Calculated properties

Crystal	Space group	Theory	Remark	Result
orthorhombic Mn-Pt-Ni compound MnPtNi2	Cmmm	PET-OMat-S (machine-learned potential)	not the ground state	volume of the unit cell (Z = 2) 102.1 Å³
tetragonal Ru-Co-Al compound RuCo2Al3	P4/mmm	MS-PBEl	-	unit cell volume 72.66 Å³; number of formula units Z 1
monoclinic bismuth copper indium oxide BiCu2InO4	P2/m	PBE	-	cell volume V (Z = 1) 127.5 Å³
monoclinic niobium molybdenum sulfide NbMo2S4	C2/m	r2SCAN	-	unit cell volume (14 atoms) 234.5 Å³
tetragonal thallium gold selenide TlAuSe2	I-42d	r2SCAN+rVV10	-	unit cell volume 454.6 Å³; number of atoms in the cell 16
CsCl-type InRh	-	PBEsol	-	unit cell volume 32.47 Å³; number of formula units Z 1; volume per atom 16.23 Å³
Ta3Zr2CN4	P3m1	HSE12s	-	conventional cell volume (Z = 1) 113.1 Å³; volume per atom 11.31 Å³
CaAg2PbCl8	P2/m	r2SCAN+rVV10	-	unit cell volume 312.0 Å³; number of atoms in the cell 12; volume per atom 26.00 Å³
orthorhombic Sr-Ir-Cd compound SrIrCd4	Pmma	PET-MAD-S 1.6 (machine-learned potential)	-	unit cell volume (12 atoms) 285.0 Å³
orthorhombic Nb-W-Ir compound Nb6WIr	Amm2	r2SCAN	-	conventional cell volume 273.0 Å³; number of atoms in the cell 16
tetragonal Pt-Ag-Cu compound PtAg2Cu4	I4/mmm	EAM (force field)	doubtful: it relaxed to a cell whose proportions differ from the given one's by over 8%	cell volume V 213.5 Å³; number of atoms in the cell 14
orthorhombic indium aluminum nitride InAlN2	Pmn2_1	LDA	-	volume of the unit cell 99.24 Å³; number of formula units Z 2
Al3GaSb2Bi2	Fmm2	r2SCAN	-	volume of the unit cell (32 atoms) 982.4 Å³; volume per atom 30.70 Å³
monoclinic indium bismuth sulfide InBiS2	C2/m	PBEsol	-	unit cell volume (Z = 4) 406.6 Å³
orthorhombic Lu3SeP2	Immm	PET-OMat-S (machine-learned potential)	-	unit-cell volume 258.9 Å³; number of atoms in the cell 12
triclinic silver bismuth tungstate	P-1	HSEsol	-	volume of the conventional unit cell 159.5 Å³; number of formula units Z 1; volume per atom 13.29 Å³